WCa$_{3}$O$_{6}$ (R$\bar{3}$), at 600 K / r2SCAN meta-GGA / median phonon mean free path for heat conduction: 25 nm / median group velocity of heat-carrying phonons: 3.0 km/s / median relaxation time τ of the heat carriers: 8.1 ps
Pd$_{14}$MgSb (P4/mmm) / r2SCAN meta-GGA / absorption cross section per unit volume of a small sphere in water from 400 to 700 nm: 18 μm²/μm³ / absorption cross section per unit volume of a small sphere in water from 700 to 1350 nm: 3.8 μm²/μm³
ordered NaI$_{0.2}$Cl$_{0.8}$ (I4/m) / r²SCAN+rVV10 / Cl quadrupolar coupling magnitude: 1.29 MHz / position of the highest-frequency peak in the chlorine NQR spectrum: 0.742 MHz
ScTh2N3Se (R3m) / HSE06 hybrid DFT / calculated energy gap: 2.15 eV
monoclinic TbUSe4 (C2/m, #12) / r²SCAN+rVV10 / magnitude of the U spin magnetic moment with spin-orbit coupling, excluding 4f moments: 1.28 Bohr magnetons
amorphous Ga61Sn29Hf10 oxide / r2SCAN meta-GGA (remark: a learned potential made the glass) / ε(0): 12.876
FeWNb$_{2}$ (P4/mmm) / r2SCAN meta-GGA / Nb 4d PDOS per atom integrated over occupied states: 4.3 / Nb 4d-band center vs. E$_{F}$ (occupied states): -2.38 eV / W 5d PDOS per atom integrated over occupied states: 5.0 / W 5d-band center vs. E$_{F}$ (occupied states): -2.26 eV / Fe 3d PDOS per atom integrated over occupied states: 6.7 / Fe 3d-band center vs. E$_{F}$ (occupied states): -2.26 eV
NiAs-type SnIr (P6$_{3}$/mmc) / r2SCAN meta-GGA / mean on-site interatomic force constant (IFC) for Ir: 167 N/m / mean on-site interatomic force constant (IFC) for Sn: 158 N/m
orthorhombic CaTiO$_{3}$(010)/rhombohedral NaN$_{3}$(01$\bar{1}$2) / r²SCAN+rVV10 with HSE06 band edges / valence band discontinuity ΔE$_{v}$ (positive if higher in CaTiO$_{3}$): -0.358 eV / conduction band discontinuity ΔE$_{c}$ (positive if higher in CaTiO$_{3}$): -1.67 eV
Fe2PtGe (P4/mmm) / r2SCAN meta-GGA / Ge 4p PDOS per atom integrated over occupied states: 3.1 / Ge 4p-band center vs. E$_{F}$ (occupied states): -4.83 eV
Al$_{5}$PtLa (P4/mmm) / r2SCAN meta-GGA / N_5d(E$_{F}$) of La in states/(eV·La atom): 0.48 / N_4f(E$_{F}$) of La in states/(eV·La atom): 0.18 / N_5d(E$_{F}$) of Pt in states/(eV·Pt atom): 0.17 / N_3p(E$_{F}$) of Al in states/(eV·Al atom): 0.27
GdNiBC (P4/nmm) / r2SCAN meta-GGA / saturation magnetization: 1.67 T / spin polarization ratio at the Fermi level: 30 %
Pt$_{2}$NiZnO$_{6}$ (Cmmm) / r²SCAN+U / Frohlich coupling strength for holes: 0.975 / E$_{b}$ (hole polaron): 34 meV / hole-polaron mass m$_{pol}$: 1.4 mₑ / effective LO phonon energy ħω_LO: 35 meV
Zr5NiZn4 (P4/mmm) / r2SCAN meta-GGA / second-order elastic constant C$_{11}$: 153 GPa / second-order elastic constant C$_{12}$: 95.4 GPa / second-order elastic constant C$_{13}$: 101 GPa / second-order elastic constant C$_{33}$: 150 GPa / second-order elastic constant C$_{44}$: 58.1 GPa / second-order elastic constant C$_{66}$: 62.1 GPa
Ir$_{2}$RuCo$_{2}$ (P$\bar{3}$m1) / r2SCAN meta-GGA / principal EFG component V$_{zz}$ at the Co site: -2.00 ×10²¹ V/m² / electric field gradient asymmetry η at the cobalt nucleus: 0.00 / Co quadrupolar coupling magnitude: 20.3 MHz / position of the highest-frequency peak in the cobalt NQR spectrum: 4.36 MHz / electric field gradient asymmetry η at the ruthenium nucleus: 0.00
PtBaSi (110) surface (P2$_{1}$3), Ba-terminated, with PtBaSi beneath / r2SCAN meta-GGA / surface formation energy: 0.91 J/m^2
Y$_{3}$LuO$_{6}$ (C2), $\mathrm{V_{O}}$, site 4c at 0.14 0.38 0.26, in the growth that favours it most / r²SCAN with HSE06 band edges / defect formation energy ΔH$_{D}$,q (q = +2, E$_{F}$ = E$_{V}$): -6.59 eV / defect formation energy ΔH$_{D}$,q (q = +1, E$_{F}$ = E$_{V}$): -3.59 eV / defect formation energy ΔH$_{D}$,q (q = 0, E$_{F}$ = E$_{V}$): 0.53 eV / defect formation energy ΔH$_{D}$,q (q = -1, E$_{F}$ = E$_{V}$): 5.86 eV / defect formation energy ΔH$_{D}$,q (q = -2, E$_{F}$ = E$_{V}$): 11.70 eV
SrB2O4 (P21/c) / r2SCAN meta-GGA / shear elastic modulus: 74 GPa / elastic modulus (E): 182 GPa
orthorhombic Fe$_{3}$Al$_{2}$Si$_{4}$(010) contact to rhombohedral Bi$_{2}$Se$_{3}$(0001) / r²SCAN+rVV10 with HSE06 band edges (remark: this method failed a lab check: a barrier's change between two metals on one substrate) / hole injection barrier: 1.00 eV
ZnCu$_{2}$I$_{4}$ (I$\bar{4}$2m) / PET-MAD-S 1.6 (machine-learned potential) / lowest zone-center optical phonon frequency (negative if imaginary): 52.38 cm-1
amorphous Hf50Al39Si11 oxynitride with 13% N / r²SCAN+rVV10 (remark: a learned potential made the glass) / amorphous limit of thermal conductivity (Cahill–Pohl) at 300 K: 1.1 W/m·K / high-temperature limit of the Cahill-Pohl minimum thermal conductivity: 1.3 W/m·K / longitudinal wave velocity: 5.69 km/s / v$_{T}$: 3.01 km/s
SnCrAgSe$_{2}$S$_{2}$ (Imm2) / r2SCAN meta-GGA / 1D u$_{rms}$(Ag) at 298 K: 0.129 angstrom / 1D u$_{rms}$(Cr) at 298 K: 0.086 angstrom / 1D u$_{rms}$(Sn) at 298 K: 0.097 angstrom / 1D u$_{rms}$(Se) at 298 K: 0.093 angstrom / 1D u$_{rms}$(S) at 298 K: 0.093 angstrom
MoVO$_{5}$ (P4/n) / HSE06 hybrid DFT / calculated min. direct gap: 3.17 eV [measured: optical gap 0.9 eV (direct allowed extrapolation, lower of two edges, photoacoustic spectroscopy)]
Ca$_{2}$CrO$_{7}$P (Cm) / r²SCAN+U / second-order elastic constant C$_{44}$: 44.1 GPa / second-order elastic constant C$_{55}$: 51.0 GPa / second-order elastic constant C$_{66}$: 28.9 GPa / second-order elastic constant C$_{15}$: -7.1 GPa / second-order elastic constant C$_{25}$: 23.7 GPa / second-order elastic constant C$_{35}$: 3.9 GPa
Al$_{2}$Fe$_{5}$Si (I4/mmm) / r2SCAN meta-GGA / atomic volume: 11.9 Å^3/atom
Sm2MnTiO6 (P21/c) / HSE06, on the structure from r²SCAN+U, of the electrons alone, at long wavelengths / double refraction: 0.047 / index of refraction: 2.171
Zn$_{8}$ScY$_{3}$ (R3m) / r2SCAN meta-GGA / mean Bader atomic volume of yttrium: 16.7 Å³ / mean Bader atomic volume of scandium: 13.3 Å³ / mean Bader atomic volume of zinc: 19.5 Å³
BaSrAuI (R3m) / HSE06 hybrid DFT / calculated energy gap: 0.23 eV
HfSeS (P2$_{1}$/m), at 300 K / r²SCAN+rVV10 / grain-interior phonon thermal conductivity parallel to a at 100 nm grain size: 6.5 W/m·K / b-axis lattice thermal conductivity of a single 100 nm grain: 7.3 W/m·K / intragrain lattice thermal conductivity along c for a grain size of 100 nm: 0.90 W/m·K
Pd$_{3}$Nb (P6$_{3}$/mmc) / GGA-PBEsol / mass density: 11.41 g/cm^3 / energy relative to competing phases: 26 meV atom⁻¹ / electronic DOS g(E$_{F}$): 0.59 per eV per atom
VYO$_{3}$ (Pnma), neutral $\mathrm{Vac_{O}}$ / HSE06 hybrid DFT / change in net magnetic moment per vacancy: 0.00 Bohr magnetons
KTl2F8 (C2/m) / r2SCAN meta-GGA / average Bader charge of K: 0.92 e / average Bader charge of Tl: 1.99 e / average Bader charge of F: -0.61 e